Calculated properties

Crystal, Theory, Remark, Pressure (p) [GPa]
amorphous C₆₃Si₃₂H₅ (2.841 g/cm3), r2SCAN+rVV10, a learned potential made the glass, 0.8
amorphous Si₇₀C₁₃H₁₂N₅ (2.350 g/cm3), r2SCAN+rVV10, a learned potential made the glass, -0.9
amorphous Si₅₅C₃₅H₁₀ (2.130 g/cm3), r2SCAN+rVV10, a learned potential made the glass, -3.8